Computed values

LiSrBO3 (P21/c), at 600 K by DFT-r2SCAN → lattice thermal conductivity κ_L of an individual 100 nm crystallite along the a axis 1.2 W m-1 K-1, lattice contribution to the thermal conductivity along b within one grain of size 100 nm 1.7 W m-1 K-1, c-axis κ_ph within one 100 nm crystallite 1.4 W m-1 K-1
CuNb3O8 (P21/c), at 300 K by DFT-r2SCAN → lattice thermal conductivity κ_L of an individual 100 nm crystallite along the a axis 1.6 W m-1 K-1, lattice contribution to the thermal conductivity along b within one grain of size 100 nm 2.2 W m-1 K-1, c-axis κ_ph within one 100 nm crystallite 1.4 W m-1 K-1
olivine-type Mg2SiS4, at 600 K by DFT-r2SCAN → lattice thermal conductivity κ_L of an individual 100 nm crystallite along the a axis 1.5 W m-1 K-1, lattice contribution to the thermal conductivity along b within one grain of size 100 nm 1.9 W m-1 K-1, c-axis κ_ph within one 100 nm crystallite 2.8 W m-1 K-1
Ba3AlO4 (Pnma), at 300 K by DFT-r2SCAN → lattice thermal conductivity κ_L of an individual 100 nm crystallite along the a axis 1.2 W m-1 K-1, lattice contribution to the thermal conductivity along b within one grain of size 100 nm 1.3 W m-1 K-1, c-axis κ_ph within one 100 nm crystallite 1.1 W m-1 K-1
LuCuS2 (P3m1), at 600 K by DFT-r2SCAN → lattice thermal conductivity κ_L of an individual 100 nm crystallite along the a axis 1.8 W m-1 K-1, lattice contribution to the thermal conductivity along b within one grain of size 100 nm 1.8 W m-1 K-1, c-axis κ_ph within one 100 nm crystallite 1.1 W m-1 K-1
RbBiTe2 (R-3m), at 300 K by r²SCAN+rVV10 → lattice thermal conductivity κ_L of an individual 100 nm crystallite along the a axis 1.5 W m-1 K-1, lattice contribution to the thermal conductivity along b within one grain of size 100 nm 1.5 W m-1 K-1, c-axis κ_ph within one 100 nm crystallite 1.1 W m-1 K-1
ZrPO4 (Cm), at 600 K by DFT-r2SCAN → lattice thermal conductivity κ_L of an individual 100 nm crystallite along the a axis 2.4 W m-1 K-1, lattice contribution to the thermal conductivity along b within one grain of size 100 nm 3.1 W m-1 K-1, c-axis κ_ph within one 100 nm crystallite 1.8 W m-1 K-1
Cu2InAlTe4 (I-42m), at 600 K by r²SCAN+rVV10 → lattice thermal conductivity κ_L of an individual 100 nm crystallite along the a axis 2.2 W m-1 K-1, lattice contribution to the thermal conductivity along b within one grain of size 100 nm 2.2 W m-1 K-1, c-axis κ_ph within one 100 nm crystallite 1.7 W m-1 K-1
CaAl2As2 (R-3m), at 300 K by DFT-r2SCAN → lattice thermal conductivity κ_L of an individual 100 nm crystallite along the a axis 9.7 W m-1 K-1, lattice contribution to the thermal conductivity along b within one grain of size 100 nm 9.7 W m-1 K-1, c-axis κ_ph within one 100 nm crystallite 7.3 W m-1 K-1
CuAl2AsSe2 (I-4m2), at 300 K by DFT-r2SCAN → lattice thermal conductivity κ_L of an individual 100 nm crystallite along the a axis 5.3 W m-1 K-1, lattice contribution to the thermal conductivity along b within one grain of size 100 nm 5.3 W m-1 K-1, c-axis κ_ph within one 100 nm crystallite 1.8 W m-1 K-1
Pt2SeS3 (C2/m), at 300 K by r²SCAN+rVV10 → lattice thermal conductivity κ_L of an individual 100 nm crystallite along the a axis 12 W m-1 K-1, lattice contribution to the thermal conductivity along b within one grain of size 100 nm 35 W m-1 K-1, c-axis κ_ph within one 100 nm crystallite 26 W m-1 K-1
Ba2MgS3 (Pnma), at 300 K by r²SCAN+rVV10 → lattice thermal conductivity κ_L of an individual 100 nm crystallite along the a axis 1.4 W m-1 K-1, lattice contribution to the thermal conductivity along b within one grain of size 100 nm 2.5 W m-1 K-1, c-axis κ_ph within one 100 nm crystallite 1.1 W m-1 K-1
CdIn4As4Se (R3m), at 300 K by r²SCAN+rVV10 → lattice thermal conductivity κ_L of an individual 100 nm crystallite along the a axis 4.9 W m-1 K-1, lattice contribution to the thermal conductivity along b within one grain of size 100 nm 4.9 W m-1 K-1, c-axis κ_ph within one 100 nm crystallite 2.7 W m-1 K-1
BiRuTe (P21/c), at 600 K by DFT-r2SCAN → lattice thermal conductivity κ_L of an individual 100 nm crystallite along the a axis 3.1 W m-1 K-1, lattice contribution to the thermal conductivity along b within one grain of size 100 nm 3.3 W m-1 K-1, c-axis κ_ph within one 100 nm crystallite 3.2 W m-1 K-1
Ni2MnSnO6 (R3), at 600 K by r²SCAN+U → lattice thermal conductivity κ_L of an individual 100 nm crystallite along the a axis 4.6 W m-1 K-1, lattice contribution to the thermal conductivity along b within one grain of size 100 nm 4.6 W m-1 K-1, c-axis κ_ph within one 100 nm crystallite 4.8 W m-1 K-1
Ba2Pt3O8 (R-3m), at 600 K by DFT-r2SCAN → lattice thermal conductivity κ_L of an individual 100 nm crystallite along the a axis 5.1 W m-1 K-1, lattice contribution to the thermal conductivity along b within one grain of size 100 nm 5.1 W m-1 K-1, c-axis κ_ph within one 100 nm crystallite 2.6 W m-1 K-1
ZnInPS (R3m), at 300 K by DFT-r2SCAN → lattice thermal conductivity κ_L of an individual 100 nm crystallite along the a axis 5.7 W m-1 K-1, lattice contribution to the thermal conductivity along b within one grain of size 100 nm 5.7 W m-1 K-1, c-axis κ_ph within one 100 nm crystallite 5.0 W m-1 K-1
NdFeO3 (Pnma), at 300 K by r²SCAN+U → lattice thermal conductivity κ_L of an individual 100 nm crystallite along the a axis 3.4 W m-1 K-1, lattice contribution to the thermal conductivity along b within one grain of size 100 nm 4.2 W m-1 K-1, c-axis κ_ph within one 100 nm crystallite 3.9 W m-1 K-1
ZnMnGa4Se8 (C2), at 600 K by r²SCAN+rVV10 → lattice thermal conductivity κ_L of an individual 100 nm crystallite along the a axis 1.8 W m-1 K-1, lattice contribution to the thermal conductivity along b within one grain of size 100 nm 2.4 W m-1 K-1, c-axis κ_ph within one 100 nm crystallite 1.7 W m-1 K-1
Sr3Lu4O9 (R3), at 300 K by DFT-r2SCAN → lattice thermal conductivity κ_L of an individual 100 nm crystallite along the a axis 2.6 W m-1 K-1, lattice contribution to the thermal conductivity along b within one grain of size 100 nm 2.6 W m-1 K-1, c-axis κ_ph within one 100 nm crystallite 2.4 W m-1 K-1
La2ZrS5 (Pnma), at 300 K by DFT-r2SCAN → lattice thermal conductivity κ_L of an individual 100 nm crystallite along the a axis 1.2 W m-1 K-1, lattice contribution to the thermal conductivity along b within one grain of size 100 nm 2.1 W m-1 K-1, c-axis κ_ph within one 100 nm crystallite 1.6 W m-1 K-1
Mg2FeRuO6 (R3), at 600 K by r²SCAN+U → lattice thermal conductivity κ_L of an individual 100 nm crystallite along the a axis 4.0 W m-1 K-1, lattice contribution to the thermal conductivity along b within one grain of size 100 nm 4.0 W m-1 K-1, c-axis κ_ph within one 100 nm crystallite 3.9 W m-1 K-1
GdCuO2 (P63/mmc), at 300 K by DFT-r2SCAN → lattice thermal conductivity κ_L of an individual 100 nm crystallite along the a axis 7.0 W m-1 K-1, lattice contribution to the thermal conductivity along b within one grain of size 100 nm 7.0 W m-1 K-1, c-axis κ_ph within one 100 nm crystallite 7.5 W m-1 K-1
Sr2CuZnO2Se2 (P3m1), at 300 K by DFT-r2SCAN → lattice thermal conductivity κ_L of an individual 100 nm crystallite along the a axis 3.6 W m-1 K-1, lattice contribution to the thermal conductivity along b within one grain of size 100 nm 3.6 W m-1 K-1, c-axis κ_ph within one 100 nm crystallite 1.2 W m-1 K-1
CuGa2AsSe2 (I-4m2), at 600 K by DFT-r2SCAN → lattice thermal conductivity κ_L of an individual 100 nm crystallite along the a axis 2.9 W m-1 K-1, lattice contribution to the thermal conductivity along b within one grain of size 100 nm 2.9 W m-1 K-1, c-axis κ_ph within one 100 nm crystallite 1.6 W m-1 K-1
Sc2S3 (R-3), at 300 K by DFT-r2SCAN → lattice thermal conductivity κ_L of an individual 100 nm crystallite along the a axis 4.1 W m-1 K-1, lattice contribution to the thermal conductivity along b within one grain of size 100 nm 4.1 W m-1 K-1, c-axis κ_ph within one 100 nm crystallite 2.7 W m-1 K-1
Na3SnSi3O9F (C2/m), at 600 K by DFT-r2SCAN → lattice thermal conductivity κ_L of an individual 100 nm crystallite along the a axis 1.5 W m-1 K-1, lattice contribution to the thermal conductivity along b within one grain of size 100 nm 1.5 W m-1 K-1, c-axis κ_ph within one 100 nm crystallite 1.6 W m-1 K-1
MgZn3S4 (I-42m), at 300 K by DFT-r2SCAN → lattice thermal conductivity κ_L of an individual 100 nm crystallite along the a axis 6.4 W m-1 K-1, lattice contribution to the thermal conductivity along b within one grain of size 100 nm 6.4 W m-1 K-1, c-axis κ_ph within one 100 nm crystallite 5.8 W m-1 K-1
ScCrN2 (R-3m), at 600 K by DFT-r2SCAN → lattice thermal conductivity κ_L of an individual 100 nm crystallite along the a axis 14 W m-1 K-1, lattice contribution to the thermal conductivity along b within one grain of size 100 nm 14 W m-1 K-1, c-axis κ_ph within one 100 nm crystallite 10 W m-1 K-1
Sr2Mn2O4Se (Pnma), at 300 K by DFT-r2SCAN → lattice thermal conductivity κ_L of an individual 100 nm crystallite along the a axis 2.9 W m-1 K-1, lattice contribution to the thermal conductivity along b within one grain of size 100 nm 2.3 W m-1 K-1, c-axis κ_ph within one 100 nm crystallite 1.7 W m-1 K-1
MgNiCoF6 (P-31c), at 600 K by r²SCAN+U → lattice thermal conductivity κ_L of an individual 100 nm crystallite along the a axis 3.5 W m-1 K-1, lattice contribution to the thermal conductivity along b within one grain of size 100 nm 3.5 W m-1 K-1, c-axis κ_ph within one 100 nm crystallite 3.1 W m-1 K-1
TcO2 (P21/c), at 600 K by DFT-r2SCAN → lattice thermal conductivity κ_L of an individual 100 nm crystallite along the a axis 8.9 W m-1 K-1, lattice contribution to the thermal conductivity along b within one grain of size 100 nm 10 W m-1 K-1, c-axis κ_ph within one 100 nm crystallite 9.2 W m-1 K-1